## hexagonal Y2TiIr3 in P63/mmc, 193Ir Mössbauer parameters
r²SCAN results
isomer shift against Ir metal (Ir): 1.28 mm/s

## Y4IrAg3 in P4/mmm, 193Ir Mössbauer spectrum
r²SCAN results
isomer shift against Ir metal (Ir): 1.67 mm/s

## tetragonal Cr3Rh4Ir in I4/mmm, 193Ir Mössbauer parameters
r²SCAN results
isomer shift against Ir metal (Ir): 1.07 mm/s

## ZrTiIr2 in P4/mmm, 193Ir Mössbauer spectrum
r²SCAN results
isomer shift against Ir metal (Ir): 1.19 mm/s

## WNi6Ir in Fmmm, 193Ir Mössbauer spectrum
r²SCAN results
isomer shift against Ir metal (Ir): 1.14 mm/s

## hexagonal Y3Ir2PtZn3 in P-62m, 193Ir Mössbauer parameters
r²SCAN results
isomer shift against Ir metal (Ir): 2.04 mm/s

## orthorhombic Sc5Ir2Sn4 in Pbam, 193Ir Mössbauer parameters
r²SCAN results
isomer shift against Ir metal (Ir): 0.95 mm/s

## hexagonal Sc3Ir2PdAl3 in P-62m, 193Ir Mössbauer parameters
r²SCAN results
isomer shift against Ir metal (Ir): 1.98 mm/s

## rhombohedral La2Ru3Ir in R-3m, 193Ir Mössbauer parameters
r²SCAN results
isomer shift against Ir metal (Ir): 1.55 mm/s

## monoclinic K2IrBr4Cl2 in C2/m, 193Ir Mössbauer parameters
r²SCAN+rVV10 results
isomer shift against Ir metal (Ir): -1.13 mm/s

## rhombohedral InIrSe3 in R-3, 193Ir Mössbauer parameters
r²SCAN+rVV10 results
isomer shift against Ir metal (Ir): -0.98 mm/s

## Y2Ir2Cu in Immm, 193Ir Mössbauer spectrum
r²SCAN results
isomer shift against Ir metal (Ir): 1.74 mm/s

## monoclinic Mg2Ir2Si in C2/c, 193Ir Mössbauer parameters
r²SCAN results
isomer shift against Ir metal (Ir): 1.20 mm/s

## hexagonal Y2Fe3Ir in P63/mmc, 193Ir Mössbauer parameters
r²SCAN results
isomer shift against Ir metal (Ir): 1.53 mm/s

## tetragonal IrGaAl4 in I41/amd, 193Ir Mössbauer parameters
r²SCAN results
isomer shift against Ir metal (Ir): 1.24 mm/s

## cubic RhIrZnIn in F-43m, 193Ir Mössbauer parameters
r²SCAN results
isomer shift against Ir metal (Ir): -1.40 mm/s
quadrupole splitting (Ir): 0.00 mm/s

## cubic Rh5IrS8 in F-43m, 193Ir Mössbauer parameters
r²SCAN results
isomer shift against Ir metal (Ir): -0.41 mm/s
quadrupole splitting (Ir): 0.00 mm/s

## NiAs-type IrSn, 193Ir Mössbauer parameters
r²SCAN results
isomer shift against Ir metal (Ir): -0.25 mm/s

## monoclinic IrSbXeF12 in Cc, 193Ir Mössbauer parameters
r²SCAN+rVV10 results
isomer shift against Ir metal (Ir): -0.46 mm/s

## tetragonal HfRhIrIn in I-4m2, 193Ir Mössbauer parameters
r²SCAN results
isomer shift against Ir metal (Ir): 0.07 mm/s

## trigonal Ra3Ir2H12 in P-3m1, 193Ir Mössbauer parameters
r²SCAN results
isomer shift against Ir metal (Ir): 0.41 mm/s

## cubic Mg3Ir2Si in Fd-3m, 193Ir Mössbauer parameters
r²SCAN results
isomer shift against Ir metal (Ir): 0.30 mm/s